Computed values

Q: What does HSE03+SOC give for SrCaZr2O6 (Imm2) (remark: without LO-TO splitting)?
A: The maximum zone-center phonon frequency (no LO-TO splitting) is 801 1/cm.

Task: estimate the HSE06 result for C10H17NO (P-1).
Answer: calculated band-gap energy 4.33 eV

Q: What does HSE06 give for CsKO4Sb2 (No. 5)?
A: The calculated band-gap energy is 3.36 eV.

Task: estimate the r²SCAN result for CuV3(PO4)6 (R3).
Answer: bulk modulus K 65 GPa

Q: What does r²SCAN give for La2Pd2Si3 (No. 63)?
A: The occupation n_3p per Si atom is 2.8 and the DOS-weighted average of E − E_F over occupied Si 3p states is -2.97 eV.

Task: estimate the r²SCAN result for HgSe2Zn (No. 8).
Answer: minimum distance from Se to its nearest neighbors 2.441 Å and largest Se–ligand distance in the first coordination shell 2.675 Å

Task: estimate the r²SCAN result for BaSrGe4 (Immm).
Answer: product of resistivity and electron mean free path along the least favourable axis 44.2 ×10⁻¹⁶ Ω m²

Task: estimate the r²SCAN result for CoPtZn2 (No. 225).
Answer: avg. Bader vol. (Co) 11.9 Å3, avg. Bader vol. (Pt) 19.6 Å3 and avg. Bader vol. (Zn) 10.8 Å3